First-principles data

PET-OMat-S (machine-learned potential) run on Ag2Al5CoCu2 (Cm) finished: conventional cell volume (Z = 2) = 304.3 Å³
SevenNet-0+D3(BJ) (machine-learned potential) run on CdI2-type MgBr2 (P-3m1) finished: conventional cell volume (3 atoms) = 80.53 Å³, volume per atom = 26.84 Å³
r2SCAN meta-GGA run on In2ZrSe3 (P21/m) finished: conventional cell volume = 342.1 Å³, number of formula units Z = 2
PET-OMat-S (machine-learned potential) run on CuRh3 (Pmmm) finished: conventional cell volume = 54.29 Å³, number of atoms in the cell = 4
r²SCAN+rVV10 run on IrLa4PdTe2 (P2/m) finished: conventional cell volume (8 atoms) = 243.9 Å³
DFT (PBEsol) run on Al4N6ScY (Pm) finished: conventional cell volume = 119.3 Å³, number of formula units Z = 1
DFT (PBEsol) run on Zn4PTe2Br (Pmm2) finished: conventional cell volume = 209.6 Å³, number of atoms in the cell = 8
DFT-LDA run on Rb2CaMgBi2 (P-4m2) finished: conventional cell volume (Z = 1) = 217.7 Å³
HISS run on AgAuZn2Zr2 (P-6m2) finished: conventional cell volume = 107.0 Å³, number of formula units Z = 1
r2SCAN meta-GGA run on In3Ni3RuTi (Amm2) finished: conventional cell volume = 241.4 Å³, number of formula units Z = 2
r²SCAN+rVV10 run on Cu2MgS8Sn3 (R-3m) finished: conventional cell volume (hexagonal axes, Z = 3) = 842.1 Å³
PET-OMat-S (machine-learned potential) run on PtSiZr (Pnma) finished: conventional cell volume (Z = 4) = 198.4 Å³, volume per atom = 16.53 Å³
PET-OMAD-S (machine-learned potential) run on K2NbO6Ta (R3m) finished: conventional cell volume (hexagonal axes) = 381.5 Å³, number of formula units Z = 3
SevenNet-l3i5 (machine-learned potential) run on breithauptite (SbNi) (P63/mmc) finished: conventional cell volume (4 atoms) = 70.06 Å³
PET-OMAD-S (machine-learned potential) run on Y2SnS (R-3m) finished: conventional cell volume (hexagonal axes, 12 atoms) = 286.0 Å³
r²SCAN+rVV10 run on Cu2S3SeSiZn (Cm) finished: conventional cell volume = 294.9 Å³, number of formula units Z = 2
r2SCAN meta-GGA run on La2PdPtP2 (P-6m2) finished: conventional cell volume = 127.1 Å³, number of formula units Z = 1
revPBE+D3 run on Sc5Si3 (P63/mcm) finished: conventional cell volume = 296.8 Å³, number of atoms in the cell = 16
MACE-MPA-0 (machine-learned potential) run on AgAu3Pd4 (C2/m) finished: conventional cell volume = 266.0 Å³, number of atoms in the cell = 16
r²SCAN+rVV10 run on Cs3Na3CdCl8 (R-3m) finished: conventional cell volume (hexagonal axes, 45 atoms) = 1380 Å³
r²SCAN+U run on Tl4Ti3F13 (P1) finished: conventional cell volume (20 atoms) = 340.4 Å³, volume per atom = 17.02 Å³
HSEsol run on Cd7Mg8P32PtSn16 (P-4) finished: conventional cell volume = 1561 Å³, number of formula units Z = 1
r²SCAN+rVV10 run on HfSc2Te4 (C2/m) finished: conventional cell volume (14 atoms) = 389.3 Å³, volume per atom = 27.81 Å³
SevenNet-0 (machine-learned potential) run on BaO6SnTi2 (P4/mmm) finished: conventional cell volume = 127.4 Å³, number of formula units Z = 1, volume per atom = 12.74 Å³
PET-OMat-S (machine-learned potential) run on Pb2STe (P2/m) finished: conventional cell volume = 126.2 Å³, number of formula units Z = 1
DFT-LDA run on MgO2Zn (P-4m2) finished: conventional cell volume = 45.81 Å³, number of formula units Z = 1
MACE-MPA-0 (machine-learned potential) run on Ta2Nb2Si3Ge (Pm) (remark: doubtful: it relaxed to a cell whose proportions differ from the given one's by over 8%) finished: conventional cell volume (8 atoms) = 129.4 Å³
r2SCAN meta-GGA run on ZrV47N24 (Cm) finished: conventional cell volume (Z = 2) = 1503 Å³, volume per atom = 10.44 Å³
r2SCAN meta-GGA run on As3In7N3Sb (Imm2) finished: conventional cell volume = 641.3 Å³, number of formula units Z = 2, volume per atom = 22.90 Å³
DFT-LDA run on B2 NiAl (Pm-3m) finished: conventional cell volume (2 atoms) = 22.76 Å³
GFN1-xTB (tight binding) run on Ga2InP3 (I-4m2) finished: conventional cell volume = 281.1 Å³, number of formula units Z = 2
vdW-DF-C09 run on KPo2Sc (P63/mmc) finished: conventional cell volume = 270.7 Å³, number of atoms in the cell = 8